DFT results

Within r2SCAN+rVV10, C18H16Cl2N4O2S2 in No. 2 is found to have a shortest C–Cl bond length of 1.73 Å. Within DFT (r2SCAN), Nb4Au2CN in No. 164 is found to have a shortest Nb–N bond length of 2.15 Å, a shortest Nb–C bond length of 2.18 Å and a shortest Nb–Au bond length of 2.89 Å. Within DFT (r2SCAN), YCoRuP2 in No. 119 is found to have a shortest Co–P bond length of 2.30 Å, a shortest Ru–P bond length of 2.30 Å and a shortest Y–P bond length of 2.98 Å. Within DFT (r2SCAN), Pd4SnB in No. 36 is found to have a shortest Pd–B bond length of 2.01 Å and a shortest Pd–Sn bond length of 2.69 Å. AgTaP2O6(P2O7) in No. 19 was studied in DFT (r2SCAN), where its shortest P–O bond length equals 1.46 Å, its shortest Ta–O bond length equals 1.92 Å and its shortest Ag–O bond length equals 2.42 Å. Within r2SCAN+rVV10, C15H12N4S in P-1 is found to have a shortest C–H bond length of 1.08 Å, a shortest C–N bond length of 1.16 Å, a distance between nearest carbon atoms of 1.34 Å and a shortest C–S bond length of 1.66 Å. Within r2SCAN+rVV10, Ba8As5S in I-4 is found to have a shortest Ba–S bond length of 3.24 Å and a shortest Ba–As bond length of 3.27 Å. Within r2SCAN+rVV10, CaSb3 in P-1 is found to have a distance between nearest antimony atoms of 2.83 Å and a shortest Ca–Sb bond length of 3.26 Å. Within DFT (r2SCAN), Sr2CuRuO6 in No. 8 is found to have a shortest Ru–O bond length of 1.89 Å, a shortest Cu–O bond length of 1.92 Å and a shortest Sr–O bond length of 2.48 Å. W3As4 in No. 12 was studied in DFT (r2SCAN), where its shortest W–As bond length equals 2.51 Å. SrIrO3 in P-1 was studied in DFT (r2SCAN), where its shortest Ir–O bond length equals 1.98 Å and its shortest Sr–O bond length equals 2.45 Å. Cu2Ag5Au5 in C2/m was studied in DFT (r2SCAN), where its shortest Ag–Au bond length equals 2.78 Å, its shortest Cu–Au bond length equals 2.79 Å and its distance between nearest silver atoms equals 2.81 Å. Within r2SCAN+rVV10, Na4Er3YSe8 in No. 166 is found to have a shortest Er–Se bond length of 2.83 Å, a shortest Y–Se bond length of 2.86 Å and a shortest Na–Se bond length of 2.98 Å. Within DFT (r2SCAN), Cs3VO2(SO4)2 in No. 13 is found to have a shortest S–O bond length of 1.45 Å, a shortest V–O bond length of 1.61 Å and a shortest Cs–O bond length of 3.06 Å. Ac2CdMnO6 in C2/m was studied in r2SCAN+U, where its shortest Mn–O bond length equals 1.91 Å, its shortest Cd–O bond length equals 2.24 Å and its shortest Ac–O bond length equals 2.50 Å. Within r2SCAN+rVV10, Y6Sb3AsSe2 in C2/m is found to have a shortest Y–As bond length of 2.90 Å, a shortest Y–Se bond length of 2.96 Å and a shortest Y–Sb bond length of 3.02 Å. Ta5WMo6 in No. 71 was studied in DFT (r2SCAN), where its shortest W–Mo bond length equals 2.75 Å and its shortest Ta–Mo bond length equals 2.76 Å. ZnMnIrO6 in No. 163 was studied in r2SCAN+U, where its shortest Mn–O bond length equals 1.89 Å, its shortest Ir–O bond length equals 1.93 Å and its shortest Zn–O bond length equals 2.11 Å. Within DFT (r2SCAN), FeCo2InN in P4/mmm is found to have a shortest Fe–N bond length of 1.91 Å, a shortest Co–N bond length of 1.94 Å and a shortest Co–In bond length of 2.72 Å. Within r2SCAN+U, K5Np2F12 in P-1 is found to have a shortest Np–F bond length of 2.22 Å and a shortest K–F bond length of 2.51 Å. MnNi3Zn4 in No. 71 was studied in DFT (r2SCAN), where its shortest Ni–Zn bond length equals 2.51 Å, its shortest Mn–Ni bond length equals 2.53 Å and its distance between nearest zinc atoms equals 2.53 Å. Within DFT (r2SCAN), Sr(BH4)2 in No. 60 is found to have a shortest B–H bond length of 1.22 Å and a shortest Sr–H bond length of 2.50 Å. Within r2SCAN+rVV10, Rb4Bi3UTe8 in No. 166 is found to have a shortest Bi–Te bond length of 3.16 Å, a shortest U–Te bond length of 3.18 Å and a shortest Rb–Te bond length of 3.63 Å. Within DFT (r2SCAN), TaIrZn in No. 63 is found to have a distance between nearest zinc atoms of 2.53 Å and a shortest Ta–Ir bond length of 2.63 Å. Ta5Nb6Pt in No. 71 was studied in DFT (r2SCAN), where its shortest Ta–Nb bond length equals 2.81 Å and its shortest Nb–Pt bond length equals 2.83 Å. Ca2LaZn2In2 in No. 166 was studied in DFT (r2SCAN), where its shortest Zn–In bond length equals 2.74 Å, its shortest Ca–In bond length equals 3.17 Å and its shortest La–Zn bond length equals 3.36 Å. Within DFT (r2SCAN), CaLaCu2 in No. 38 is found to have a distance between nearest copper atoms of 2.60 Å, a shortest La–Cu bond length of 2.97 Å and a shortest Ca–Cu bond length of 2.98 Å. Within r2SCAN+rVV10, LiPbYCl6 in No. 163 is found to have a shortest Li–Cl bond length of 2.56 Å, a shortest Y–Cl bond length of 2.64 Å and a shortest Pb–Cl bond length of 2.89 Å. SrLaCrO4 in No. 107 was studied in r2SCAN+U, where its shortest Cr–O bond length equals 1.94 Å, its shortest La–O bond length equals 2.36 Å and its shortest Sr–O bond length equals 2.43 Å. BaMo6O10 in No. 62 was studied in r2SCAN+U, where its shortest Mo–O bond length equals 1.93 Å and its shortest Ba–O bond length equals 2.74 Å. HfZrMoRh in No. 99 was studied in DFT (r2SCAN), where its shortest Hf–Rh bond length equals 2.84 Å, its shortest Hf–Mo bond length equals 2.85 Å and its shortest Zr–Mo bond length equals 2.85 Å. C10H20N4O4S in P-1 was studied in r2SCAN+rVV10, where its shortest H–N bond length equals 1.02 Å, its shortest C–H bond length equals 1.09 Å, its shortest H–O bond length equals 1.20 Å, its shortest C–O bond length equals 1.23 Å, its shortest C–N bond length equals 1.32 Å and its shortest C–S bond length equals 1.68 Å.